First-principles data

Compound & Space group & Functional & Remark & E$_{form}$ [eV per atom] \\
\hline
La$_{2}$Ir$_{2}$Cu & Immm, orthorhombic & TM & doubtful: it includes the strain energy of another functional's geometry & -0.4 \\